First-principles data

[r2SCAN+U] BaLaBiCuO₅ (space group P4mm): average Bader charge of Ba = 1.55 e, average Bader charge of La = 2.15 e, average Bader charge of Bi = 1.81 e, average Bader charge of Cu = 1.07 e, average Bader charge of O = -1.32 e
[r2SCAN+rVV10] La2RhSi (space group R3m): volume per atom = 29.1 Å³/atom
[r2SCAN+D3(BJ)] Mg₂Al₂S₂Se₃ (space group P3̄m1), freestanding sheet, 2-layer-thick film: energy of cleavage = 0.27 J/m²
[r2SCAN+rVV10] CsYSn₄S₁₀ (space group P1̄): density = 3.88 g/cc, atomisation energy per atom = 4.03 eV per atom
[HSE06] orthorhombic yttrium trifluoride (space group Pnma), vacancy-assisted diffusion of substitutional oxygen on fluorine sites, neutral: barrier to long-range migration in three dimensions = 0.48 eV, peak energy of the highest guest-atom jump = 0.50 eV
[r2SCAN with spin–orbit coupling] Nb₂NiRuSn₂ (space group I4̄2d) (remark: The undoped crystal's own electrons and holes change the coefficient by 10 μV/K or more up to 10¹⁹ per cm³ at 600 K and up to 10²⁰ at 900 K, and the second set's often at heavier doping and lower temperature too. Those values, of which some even have their sign reversed, hang on the gap, and on giving electrons and holes the same relaxation time. HSE06 gives these bands a gap of 0.58 eV): σ_a/τ (undoped, 300 K) = 0.0018 ×10¹⁸ per Ω m s, σ_a/τ (undoped, 600 K) = 0.16 ×10¹⁸ per Ω m s, σ_a/τ (undoped, 900 K) = 1.0 ×10¹⁸ per Ω m s, c-axis electrical conductivity per relaxation time σ/τ of the undoped material at 300 K = 0.00095 ×10¹⁸ per Ω m s, c-axis electrical conductivity per relaxation time σ/τ of the undoped material at 600 K = 0.085 ×10¹⁸ per Ω m s, c-axis electrical conductivity per relaxation time σ/τ of the undoped material at 900 K = 0.53 ×10¹⁸ per Ω m s
[PBEsol] KVHFBr₂ (space group Pmmm): density of electronic states g(E) within roughly 0.2 eV on either side of the Fermi level = 0.490 states/eV per atom, spin polarization ratio near the Fermi energy = 100 %, largest atomic spin magnetic moment = 1.807 Bohr magnetons
[r2SCAN+rVV10] RbIrCl₆ (space group R3̄m): volume per atom = 26.0 Å³/atom